- ScNiB4 [Cmmm]: DFT-r2SCAN total magnetic moment per atom 0.00 μ_B/atom
- KSe [P6_3/mmc]: r²SCAN+rVV10 total magnetic moment per atom 0.00 μ_B/atom